Compound & Symmetry & Functional & Result \\
\hline
monoclinic NaCu3S2 & C2/m & PET-MAD-S 1.6 (machine-learned potential) & unit cell volume 393.7 Å³; number of formula units Z 4 \\
hexagonal TiPtSi & P-62m & PET-MAD-S 1.6 (machine-learned potential) & unit cell volume 133.8 Å³; number of atoms in the cell 9 \\
3C-SiC & - & non-SCC DFTB (tight binding) & unit cell volume 84.27 Å³; number of atoms in the cell 8; volume per atom 10.53 Å³ \\
orthorhombic Y5Sn2Ge2 & Cmce & DFT-r2SCAN & unit cell volume (Z = 4) 959.4 Å³ \\
rhombohedral Sc2Ti2N3 & R-3m & DFT-r2SCAN & unit cell volume (hexagonal axes, Z = 3) 248.0 Å³; volume per atom 11.81 Å³ \\
triclinic TeSO5 & P-1 & DFT-HSE06 & unit cell volume 794.1 Å³; number of atoms in the cell 56 \\
MoCr4 & I4/m & DFT-r2SCAN & unit cell volume 134.7 Å³; number of formula units Z 2 \\
tetragonal ordered Ga0.6Al0.4As & I-4m2 & GFN1-xTB (tight binding) & unit cell volume 461.3 Å³; number of atoms in the cell 20 \\
orthorhombic SrCaPd & Pnma & DFT-PBE & unit cell volume 362.9 Å³; number of atoms in the cell 12 \\
LuOF & R-3m & DFT-HSE06 & unit cell volume (hexagonal axes) 225.5 Å³; number of atoms in the cell 18 \\
rhombohedral Zn15Ti16OsO48 & R3 & r²SCANh & unit cell volume (hexagonal axes, Z = 3) 2455 Å³; volume per atom 10.23 Å³ \\
Li3Fe2TiO6 & P-1 & r²SCAN+U & unit cell volume 110.2 Å³; number of formula units Z 1 \\
trigonal Sr3CoBi2O9 & P-3m1 & DFT-r2SCAN & unit cell volume 207.9 Å³; number of atoms in the cell 15 \\
tetragonal SrMgSi & P4/nmm & DFT-r2SCAN & unit cell volume 155.0 Å³; number of atoms in the cell 6; volume per atom 25.83 Å³ \\
trigonal Bi4Sb2Te5Se & P3m1 & SevenNet-0+D3(BJ) (machine-learned potential) & unit cell volume 387.3 Å³; number of formula units Z 1; volume per atom 32.28 Å³ \\
trigonal Na2TeO3 & P321 & r²SCAN+D3(BJ) & unit cell volume (12 atoms) 179.7 Å³ \\
CuAu-ordered InGaSb2 & - & DFT (LDA) & unit cell volume 123.0 Å³; number of formula units Z 1 \\
tetragonal ordered BaHf0.5Zr0.5N2 & I-4 & DFT-r2SCAN & unit cell volume 308.6 Å³; number of atoms in the cell 16 \\
wurtzite MgO & P63mc & PBE+U & unit cell volume (4 atoms) 48.77 Å³ \\
tetragonal B14As3P11 & P-4m2 & r²SCAN+rVV10 & unit cell volume (Z = 1) 337.1 Å³; volume per atom 12.04 Å³ \\
tetragonal InSbTe2 & P4/mmm & DFT-r2SCAN & unit cell volume (Z = 1) 123.8 Å³; volume per atom 30.95 Å³ \\
trigonal Ti3TaIn2 & P-3m1 & DFT-PBEsol & unit cell volume 106.7 Å³; number of formula units Z 1 \\
orthorhombic SrMn2Ge2 & Fmmm & DFT-HSE06 & unit cell volume 432.1 Å³; number of formula units Z 4 \\
cubic MoF6 & Im-3m & HSE06+D3 & unit cell volume (Z = 2) 257.5 Å³ \\
triclinic Sc3AsO6 & P-1 & r²SCAN+rVV10 & unit cell volume 261.4 Å³; number of formula units Z 2; volume per atom 13.07 Å³ \\
hexagonal Sc3NiGa3Ge2 & P-62m & DFT-r2SCAN & unit cell volume (9 atoms) 150.8 Å³ \\
trigonal Rh4Ir & P-3m1 & DFT-r2SCAN & unit cell volume (5 atoms) 69.20 Å³ \\
monoclinic Y3CS2 & C2/m & DFT-r2SCAN & unit cell volume (Z = 4) 473.5 Å³ \\
Au3Pb & Pm-3m & PET-OMAD-S (machine-learned potential) & unit cell volume (4 atoms) 78.40 Å³ \\
hexagonal La3NiAl3Si2 & P-62m & DFT-r2SCAN & unit cell volume 195.8 Å³; number of formula units Z 1 \\
tetragonal Ni3Sn & I4/mmm & DFT-HSE06 & unit cell volume 100.2 Å³; number of atoms in the cell 8 \\
Ba3ZrTi2O9 & Cmm2 & DFT-PBEsol & unit cell volume (30 atoms) 405.2 Å³ \\